TiF2 (Fm-3m) by DFT-LDA -> cell volume V (12 atoms) 126.2 Å³, volume per atom 10.52 Å³
OsO2 (P42/mnm) by r2SCAN meta-GGA -> cell volume V 64.49 Å³, number of atoms in the cell 6
MgTi$_{4}$S$_{8}$ (R$\bar{3}$m, #166) by r2SCAN meta-GGA -> cell volume V (hexagonal axes) 751.1 Å³, number of atoms in the cell 39, volume per atom 19.26 Å³
Pt$_{2}$CrSe$_{2}$ (P2/c, #13) by r²SCAN+rVV10 -> cell volume V (Z = 2) 199.4 Å³, volume per atom 19.94 Å³